Calculated properties

When the (110) face of titanium tungsten chromium nitride (TiW₂CrN₂) (P4mm) (d_slab = 4.2 Å) is calculated with PBEsol+DMFT, the Sommerfeld coefficient γ is 11.664 mJ/(mol K²).
We ran r2SCAN on intermetallic Y₂Mg₂In (R3̄m) and found that its energy above hull (E_hull) is 87 meV per atom, its E_coh is 3.08 eV/atom, its DOS at EF is 0.93 per eV per atom, its γ_bare is 10.95 mJ/(mol K²) and its theoretical density is 4.22 g/cm^3.
We ran r2SCAN on non-crystalline Ta₇₁N₂₉ (remark: a learned potential made the glass; some cells are partly ordered) and found that its electronic density of states at the Fermi energy is 0.47 per eV per atom and its γ_band is 1.3 ×10⁻⁴ k_B/K per atom.
We ran PBEsol+DMFT on intermetallic Ta₂W₃Ti₂ (R3̄m) and found that its Sommerfeld coefficient γ is 22.519 mJ/(mol K²).
We ran PET-MAD, harmonic, at constant volume, on a structure that the potential relaxed and DFT didn't on In2WN4 (Cmcm) and found that its harmonic phonon heat capacity at 298 K calculated with a machine-learned potential is 131.6 J/(mol K).
When intermetallic Co₂Pt₇ (Fmmm) is calculated with PBEsol+DMFT, the Sommerfeld coefficient γ is 150.93 mJ/(mol K²).
We ran r2SCAN on scandium cobalt nickel carbide (Sc₂CoNiC) (P4/mmm) and found that its energy above hull (E_hull) is 130 meV per atom, its E_coh is 5.36 eV/atom, its DOS at EF is 0.53 per eV per atom, its γ_bare is 6.20 mJ/(mol K²) and its theoretical density is 5.06 g/cm^3.
When strontium lanthanum gallium oxide (SrLaGa₃O₇) (Cmm2) is calculated with r²SCAN, quasi-harmonic to first order, at constant pressure, with the electrons' part, if any, the constant-pressure heat capacity Cp at room temperature computed with the r2SCAN functional is 236 J/(mol K).
We ran PBEsol+DMFT on ScCu3O6 (Cmmm) (-1% uniaxial strain along [010]) and found that its Sommerfeld coefficient γ is 26.59 mJ/(mol K²).
We ran r²SCAN, harmonic, at constant volume on Hf₃B₂Te (P6₃/mmc) and found that its isochoric heat capacity at 298 K from r2SCAN harmonic lattice dynamics is 126.6 J/(mol K).
We ran r2SCAN on TiAg2 (P4/nmm) and found that its energy above hull (E_hull) is 11 meV per atom, its E_coh is 3.50 eV/atom, its DOS at EF is 0.53 per eV per atom, its γ_bare is 3.75 mJ/(mol K²) and its theoretical density is 8.48 g/cm^3.
When strontium lanthanum iron oxide (SrLa₃Fe₄O₁₂) (Pm) is calculated with r²SCAN+U, the energy above hull (E_hull) is 11 meV per atom, the DOS at EF is 0.12 per eV per atom, the γ_bare is 5.8 mJ/(mol K²) and the theoretical density is 6.36 g/cm^3.
We ran r2SCAN on intermetallic Nb₆MoPt (I4/mmm) and found that its energy above hull (E_hull) is 75 meV per atom, its E_coh is 6.45 eV/atom, its DOS at EF is 0.79 per eV per atom, its γ_bare is 14.80 mJ/(mol K²), its theoretical density is 10.18 g/cm^3 and its formation enthalpy with spin-orbit coupling is -0.211 eV/atom.
When barium calcium yttrium oxide (BaCa₂Y₆O₁₂) (P6̄) is calculated with r2SCAN, the phonon contribution to the entropy (T = 50 K) is 29 J/(mol K), the phonon contribution to the entropy (T = 100 K) is 118 J/(mol K), the phonon contribution to the entropy (T = 200 K) is 313 J/(mol K), the phonon contribution to the entropy (T = 298 K) is 472 J/(mol K), the phonon contribution to the entropy (T = 600 K) is 802 J/(mol K) and the phonon contribution to the entropy (T = 1000 K) is 1063 J/(mol K).
When PbAg2Se2 (P-3m1) is calculated with PET-OMAD-S (machine-learned potential), the 298.15 K entropy is 253.85 J/(mol K).
When bismuth magnesium manganese oxide (Bi₂MgMnO₆) (R3) is calculated with r²SCAN+U, the phonon contribution to the entropy (T = 50 K) is 21 J/(mol K), the phonon contribution to the entropy (T = 100 K) is 61 J/(mol K), the phonon contribution to the entropy (T = 200 K) is 144 J/(mol K), the phonon contribution to the entropy (T = 298 K) is 216 J/(mol K), the phonon contribution to the entropy (T = 600 K) is 369 J/(mol K) and the phonon contribution to the entropy (T = 1000 K) is 491 J/(mol K).